DFT results

r²SCAN+rVV10 with HSE06 band edges gives nitrogen at the selenium position in AsLaSeSr (space group R3m, #160) an acceptor level (0/−) above E$_{v}$ of 0.03 eV and an acceptor level (0/−) below E$_{c}$ of 1.33 eV.
r²SCAN with HSE06 band edges predicts that a missing aluminum atom in Al$_{2}$GeSe (space group I$\bar{4}$2d, #122) has a donor level (+/0) above E$_{v}$ of 0.65 eV, a donor level (+/0) below E$_{c}$ of 1.16 eV, an acceptor level (0/−) above E$_{v}$ of 0.73 eV, an acceptor level (0/−) below E$_{c}$ of 1.08 eV, a double acceptor level (−/2−) above E$_{v}$ of 1.50 eV and a double acceptor level (−/2−) below E$_{c}$ of 0.31 eV.
r²SCAN with HSE06 band edges gives a native oxygen interstitial in Mg$_{6}$O$_{8}$Zr (space group Fm$\bar{3}$m, #225) (remark: further charges may be stable; The perfect crystal gains by a distortion that a defect or a carrier set off in another calculation, so it is probably unstable at 0 K, and these numbers are for the undistorted form) an acceptor level (0/−) above E$_{v}$ of 1.98 eV, an acceptor level (0/−) below E$_{c}$ of 4.23 eV, a double acceptor level (−/2−) above E$_{v}$ of 3.75 eV and a double acceptor level (−/2−) below E$_{c}$ of 2.47 eV.
HSE06 gives fluorine at the tellurium position in BiIn$_{3}$Te$_{6}$ (space group P2$_{1}$/m, #11) (site multiplicity 2, Wyckoff letter e, coordinates 0.21 0.25 0.57) a donor level (+/0) above E$_{v}$ of 0.24 eV and a donor level (+/0) below E$_{c}$ of 0.00 eV.